{"formula": "LiSb2Te4", "sg": "R-3m, rhombohedral", "xc": "r2SCAN+D4", "lowest plasma frequency of any direction [eV]": 2.17, "highest plasma frequency of any direction [eV]": 3.32, "plasma frequency along a [eV]": 3.32, "plasma frequency along b [eV]": 3.32, "plasma frequency along c [eV]": 2.17, "root-mean-square Fermi velocity [10⁵ m/s]": 5.20}